- Sr2Ru2Si2C in C2/m: r²SCAN average Bader volume per Sr atom 18.7 Å^3, average Bader volume per Ru atom 21.7 Å^3, average Bader volume per Si atom 22.2 Å^3, average Bader volume per C atom 14.1 Å^3
- Sr5SnS6 in C2/m: r2SCAN+rVV10 K0 56 GPa